DFT results

According to DFT (r2SCAN), intermetallic CrMnFeGa (space group #216) has a colour CIELAB (L*) of 75, a colour CIELAB (a*) of -2, a colour CIELAB (b*) of -1 and a colour CIELAB (C*) of 2.
At the DFT (r2SCAN) level, lanthanum manganese silver carbide (La2MnAgC) (space group #123) shows a colour CIELAB (L*) of 74, a colour CIELAB (a*) of -4, a colour CIELAB (b*) of 6 and a colour CIELAB (C*) of 7.